{"compound": "CuBaSi2O6", "space_group": "I4_1/acd, #142", "method": "r²SCAN", "highest phonon frequency [cm-1]": 1112, "highest longitudinal phonon frequency at gamma [cm-1]": 1112, "mean phonon frequency [cm-1]": 444, "Debye temperature of the mean phonon frequency [K]": 851, "widest phonon gap [cm-1]": 104, "zero point energy [meV/atom]": 82.5}
{"compound": "Ru4CoSc5", "space_group": "P4/mmm, #123", "method": "r²SCAN", "interband ε2 (0.5 eV)": 47, "interband ε2 (0.75 eV)": 37, "interband ε2 (1 eV)": 19, "interband ε2 (1.25 eV)": 11, "interband ε2 (1.5 eV)": 8.6, "interband ε2 (2 eV)": 9.2}
{"compound": "RbCaSbBr6", "space_group": "P312", "method": "r2SCAN+rVV10", "field gradient Vzz (Br) [×10²¹ V/m²]": 21.8, "field gradient's asymmetry (Br)": 0.38, "quadrupole coupling size (Br) [MHz]": 163, "highest NQR line (Br) [MHz]": 83.4}
{"compound": "(001)-oriented CuCd2P2O8 surface", "space_group": "P-1, #2", "system": "6.5 Å film", "method": "GGA-PBEsol", "surface ionization energy [eV]": 6.47}
{"compound": "Na2GeSSe2", "space_group": "Cmc2_1, #36", "method": "HSE", "computed smallest direct gap [eV]": 3.013, "median energy of the optical transitions [eV]": 6.884}
{"compound": "ordered Sr2.5Ca0.5As2", "space_group": "Immm, #71", "method": "r2SCAN+rVV10", "volume [Å³ per atom]": 34.9}
{"compound": "Cr2Mo3V2", "space_group": "C2/m, #12", "method": "r²SCAN", "bulk modulus [GPa]": 173}
{"compound": "GaCaGe", "space_group": "P6_3/mmc, #194", "method": "HSE06 + spin-orbit coupling", "undoped Seebeck coefficient (a, 300 K) [μV/K]": -17, "undoped Seebeck coefficient (a, 600 K) [μV/K]": -33, "undoped Seebeck coefficient (a, 900 K) [μV/K]": -46, "undoped Seebeck coefficient (c, 900 K) [μV/K]": -40}
{"compound": "Sn3Ni4Ti", "space_group": "I4/mmm, #139", "method": "BEEF-vdW", "density of states within about 0.2 eV of the Fermi level [states/eV per atom]": 0.490}
{"compound": "GaHfGe", "space_group": "Cmcm, #63", "method": "r²SCAN", "shear modulus [GPa]": 76.2, "Young's modulus [GPa]": 188, "Poisson ratio": 0.24, "density [g/cm³]": 10.1, "hydrostatic bulk modulus [GPa]": 116, "universal anisotropy index": 0.61}
{"compound": "Rb2Am3O6", "space_group": "C2/m", "method": "r²SCAN", "plasma frequency [eV]": 1.37, "rms Fermi velocity [×10⁵ m/s]": 1.98, "resistivity times mean free path [×10⁻¹⁶ Ω m²]": 57.9, "lowest plasma frequency [eV]": 0.11, "highest plasma frequency [eV]": 1.68, "resistivity times mean free path along best axis [×10⁻¹⁶ Ω m²]": 36.0}
{"compound": "CaSiP2O8", "space_group": "C2/m, #12", "method": "HSE", "electronic permittivity": 2.70, "refractive index": 1.64, "birefringence": 0.014, "reflectance below the gap": 0.059, "electronic polarisability [Å³ per formula unit]": 11.4}
{"compound": "ThCu2RbCl8", "space_group": "P-1, #2", "method": "r2SCAN+U+rVV10", "volume [Å³ per atom]": 27.4}
{"compound": "SrZnO2", "space_group": "Pnma", "system": "at 8 GPa", "method": "PET-MAD-S 1.6+D3(BJ) (machine-learned potential)", "lowest optical phonon at the zone centre (negative if imaginary) [cm⁻¹]": 47.87}
{"compound": "NbTaHf5C3", "space_group": "P3m1, #156", "method": "MACE-MPA-0 (machine-learned potential)", "volume [Å³ per atom]": 16.5}
{"compound": "Ga2Sr3O6", "space_group": "I4/mmm, #139", "system": "Zn at an interstitial site (Zn_i)", "method": "a hydrogen-like model (on r2SCAN's band mass)", "remark": "a hydrogen-like estimate", "defect's donor level, below the conduction-band bottom [eV]": 0.02, "defect's deepest level, from the nearer band edge [eV]": 0.09}
{"compound": "ordered ZnSe0.875S0.125", "space_group": "F-43m, #216", "method": "r2SCAN with HSE06 band edges", "p type limit above valence band [eV]": -0.45, "n type limit below conduction band [eV]": -0.12}
{"compound": "a-Si0.4Al0.3P0.3O2", "method": "r2SCAN+rVV10", "remark": "a learned potential made the glass; this method failed its lab check; its conductivities tend to be low", "Allen-Feldman thermal conductivity (600 K) [W/(m K)]": 1.08}
{"compound": "AlRu2Si", "space_group": "Fm-3m, #225", "method": "r²SCAN", "electrons per atom (filled shells, Ru 4d)": 7.6, "band centre from the Fermi level (filled shells, Ru 4d) [eV]": -2.58, "electrons per atom (filled shells, Al 3p)": 2.0, "band centre from the Fermi level (filled shells, Al 3p) [eV]": -4.42, "electrons per atom (filled shells, Si 3p)": 2.5, "band centre from the Fermi level (filled shells, Si 3p) [eV]": -4.76}
{"compound": "Zn3Be2Se3Te2", "space_group": "R3m, #160", "system": "at 1 GPa", "method": "HSE", "computed smallest direct gap [eV]": 1.939}
{"compound": "Al2Y3", "space_group": "P4/mbm, #127", "system": "neutral H at an interstitial site (H_i), 30-atom cell, Al-rich", "method": "PET-OMAD-S (machine-learned potential)", "remark": "doubtful: it relaxed to a cell whose proportions differ from the given one's by over 8%", "defect formation energy [eV]": -1.17}
{"compound": "CsNa2Cl3·2H2O", "space_group": "C2/c, #15", "method": "r²SCAN", "quadrupole coupling size (O) [MHz]": 8.67, "highest NQR line (O) [MHz]": 2.37}
{"compound": "Cu2AgAsTe4", "space_group": "I-42m, #121", "method": "PET-OMAD-S (machine-learned potential)", "volume [Å³ per atom]": 27.5}
{"compound": "amorphous Si0.7Ge0.3O2 on Si", "method": "r²SCAN", "remark": "a learned potential made the glass; this method failed its lab check", "insulator density [g/cm³]": 2.598, "insulator's optical permittivity": 2.217}